Simulation summary

crystal & symmetry & system & theory & remark & result & experiment \\
\hline
ordered CsPbICl1.5Br0.5 & Amm2 & [100]–[001] shear strain: +1.8% & SG4 & - & strain energy Es 0.160 meV per atom; shear stress 0.076 GPa & - \\
HoPr2K3O6 & C2/m & - & r2SCAN meta-GGA & 4f levels left out & calculated direct band gap 4.21 eV & - \\
TiCuPSe5 & P-1 & As dopant on a Se site, Wyckoff position 2i (0.09, 0.08, 0.29) & r2SCAN+rVV10 with HSE06 band edges & further charges may be stable & charge-state transition level (+/0) referenced to the VBM 0.73 eV; donor ionization energy (+/0) 0.21 eV & - \\
Cu2CaO4 & I41/a & - & r2SCAN+U & - & compression modulus 132 GPa & - \\
YScO4 & Cm & - & r2SCAN meta-GGA & - & D_calc 4.67 g cm⁻³; energy relative to the most stable decomposition products 76 meV per atom; cohesive energy of the solid 6.40 eV/atom & - \\
CoSb2-type rhodium diphosphide & - & (010)-oriented surface, P termination above Rh & r2SCAN meta-GGA & - & work function Φ 5.16 eV & - \\
Al7MnF24 & P-1 & - & r2SCAN0 & - & calculated energy gap 5.04 eV & - \\
CoSr2BaF8 & P2/m & - & r2SCAN+U & - & energy above the convex hull 87 meV per atom; D_calc 4.63 g cm⁻³ & - \\
1T-vanadium disulfide & P-3m1 & - & r2SCAN+rVV10 & - & reflectance dip wavelength 410 nm; reflectance at the dip minimum 27 % & - \\
Ag4OF & P2/m & - & r2SCAN meta-GGA & - & magnetic moment 0.03 μ_B/atom & - \\
Ga2Sc6N & Fm-3m & - & PET-OMat-S (machine-learned potential) & - & aggregate compressional wave velocity VP 6.188 km/s; transverse sound velocity vt of the polycrystalline aggregate 3.732 km/s; θD from elastic constants 459.9 K & - \\
Zn2Si2SbAs3 & C2 & gap: G0W0, wavelength: 589, thickness: 500 & G0W0@r2SCAN (with r2SCAN's spin-orbit coupling added) & - & calculated electronic band gap Eg with SOC included 1.41 eV; calculated direct–fundamental bandgap difference ΔEg with spin-orbit coupling (SOC) 0.00 eV & - \\
LiGeNO & R3m & - & r2SCAN meta-GGA & doubtful & hole conductivity effective mass (directional harmonic mean) 1.305 m₀ & - \\
In3ScS6 & P-31c & - & r2SCAN meta-GGA & - & ΔEf -1.03 eV/atom & - \\
beta-ferric molybdate & - & - & r2SCAN+U & - & DOS effective mass md* of the conduction band 14 m₀; conduction band effective density of states Nc at 300 K 1.3e+21 per cm³; splitting between the lowest CB and the next like-spin CB 0.00 eV; hole mass 28 m₀; valence-band density-of-states effective mass 17 m₀; Nv at 300 K 1.7e+21 per cm³ & - \\
SrCu3O4 & Cmmm & - & r2SCAN+U, at 300 K with vibrations & - & V(300 K) from r2SCAN+U including phonons 13.50 A^3/atom & - \\
SnPd6Te2 & I4mm & - & HSE06 hybrid DFT & - & calculated electronic band gap Eg with SOC included 0.00 eV & - \\
tetragonal Si3Ge(112) [diamond structure (110)] grown on cubic Sc2O3(110) & - & - & r2SCAN+rVV10 & - & W_sep 1.11 J/m^2; shortest nearest-neighbor distance across the interface 1.69 Å; dipole-induced potential shift at the interface 2.26 eV & - \\
ZrSSe & P21/m & - & HSE06+D3 & - & calculated energy gap 1.32 eV & ZrSSe (P-3m1): band gap = 1.46 eV (single crystal, n-type, approximate) \\
HfCa6O8 & Fm-3m & - & r2SCAN meta-GGA & - & compression modulus 109 GPa & - \\
Fe2Bi5O12 & C2/m & - & r2SCAN meta-GGA & - & average volume per atom 13.7 A^3/atom & - \\
Mg7Bi3N2 & Cmmm & - & r2SCAN+rVV10 & - & DOS at the Fermi level 0.31 per eV per atom & - \\
UCs5Se5 & C2/m & - & r2SCAN+rVV10 & - & avg. Bader charge (Cs) 0.76 e; avg. Bader charge (U) 2.04 e; avg. Bader charge (Se) -1.17 e & - \\
Ga3Fe2 & P-3m1 & - & r2SCAN meta-GGA & - & average volume per atom 14.7 A^3/atom & - \\